Simulation summary

Calculations on orthorhombic CoRh3 in Imm2 with DFT (r2SCAN) yield an intensity reflection coefficient at 450 nm of 72 %, an intensity reflection coefficient at 550 nm of 73 %, an intensity reflection coefficient at 633 nm of 74 % and an intensity reflection coefficient at 650 nm of 74 %.
With DFT (r2SCAN), we obtain for cubic La3InC in Pm-3m an intensity reflection coefficient at 450 nm of 46 %, an intensity reflection coefficient at 550 nm of 49 %, an intensity reflection coefficient at 633 nm of 54 % and an intensity reflection coefficient at 650 nm of 54 %.
With DFT (r2SCAN), we obtain for tetragonal Ca2FeAgN in P4/mmm an intensity reflection coefficient at 450 nm of 52 %, an intensity reflection coefficient at 550 nm of 54 %, an intensity reflection coefficient at 633 nm of 45 % and an intensity reflection coefficient at 650 nm of 43 %.
With DFT (r2SCAN), we obtain for tetragonal Ag2Au2Sn in P4/mbm an intensity reflection coefficient at 450 nm of 70 %, an intensity reflection coefficient at 550 nm of 75 %, an intensity reflection coefficient at 633 nm of 79 % and an intensity reflection coefficient at 650 nm of 80 %.